Simulation summary

formula, symmetry, system, method, remark, result
In0.375Ga0.625As0.875Sb0.125/AlSb0.875As0.125 heterojunction (substrate: InP(001)), -, -, HSE06 with spin–orbit coupling, -, conduction-band edge of AlSb0.875As0.125 above that of In0.375Ga0.625As0.875Sb0.125 0.836 eV; valence-band edge of In0.375Ga0.625As0.875Sb0.125 above that of AlSb0.875As0.125 -0.161 eV; computed band gap Eg of In0.375Ga0.625As0.875Sb0.125 0.502 eV; computed band gap Eg of AlSb0.875As0.125 1.18 eV
V4WRu, -, "(110) film, about 8 Å thick, with Fe for the outermost Ru", HSE06, -, electron work function 4.77 eV
Ga3AsTe3, "Pmn2_1, no. 31", -, r²SCAN+rVV10, -, valence-band separation Ev1 − Ev2 0.03 eV
glassy (ZrO2)0.54(HfO2)0.38(BaO)0.08, -, -, r²SCAN+rVV10, a learned potential made the glass, optical relative permittivity ε_opt 4.40; relative permittivity εr (static) 22.0
Ca2CrNbO6, "P2_1/c, no. 14", at T = 600 K, r²SCAN+U, -, lattice component of thermal conductivity (κl) 3.8 W/m-K; κL (isotopically pure) 3.8 W/m-K; κL at 100 nm grain size 3.2 W/m-K; thermal diffusivity of the lattice 1.1 mm²/s; isochoric heat capacity Cv 3.36 MJ/(m³ K); anharmonic phonon line width in % of frequency (heat-capacity-weighted average) 4.0
CaGaGe, "P6_3/mmc, no. 194", -, r²SCAN with spin–orbit coupling, "The undoped crystal's own electrons and holes change the coefficient by 10 μV/K or more up to 10²¹ per cm³ at 300 K, up to 10²¹ at 600 K and up to 10²¹ at 900 K, and the second set's often at heavier doping and lower temperature too. Those values, of which some even have their sign reversed, hang on the overlap, and on giving electrons and holes the same relaxation time. r2SCAN can close a real gap. HSE06 gives these bands no gap", intrinsic thermopower at 600 K with a scattering rate proportional to the density of states 6 uV/K; intrinsic thermopower at 900 K with a scattering rate proportional to the density of states 6 uV/K
Hf2PdN, "R-3m, no. 166", -, r²SCAN, -, atomic volume 15.2 Å3/atom
Si, "Cm, no. 8", -, r²SCAN, -, ΔHf 0.09 eV atom⁻¹
MgZnSe2, Pna21, "(010) surface, 8.2 Å film", PBEsol, -, computed direct band gap 2.492 eV
Ca5NbO6, "C2/m, no. 12", -, SevenNet-0 (machine-learned potential), -, G_Hill 56.80 GPa; E_Hill 145.7 GPa; ω_max(Γ) of the simulation cell 397.9 cm^-1; Poisson's ratio (Voigt–Reuss–Hill average) 0.282; polycrystalline longitudinal elastic wave velocity vl 6.832 km/s; isotropic aggregate VS 3.763 km/s
glassy (Y2O3)0.869(HfO2)0.131, -, -, r²SCAN+rVV10, a learned potential made the glass, dens. 5.498 g/cm³; elastic modulus 115.489 GPa; cation coordination number (mean) 6.123; mean nearest-neighbour bond distance 2.275 Å; E_form -3.808 eV atom⁻¹
amorphous Si79N11H10 at 2.283 g/cm³, -, -, r²SCAN+rVV10, a learned potential made the glass; this method failed its lab check; its conductivities tend to be low, Allen–Feldman thermal conductivity κAF at T = 600 K 0.764 W/m-K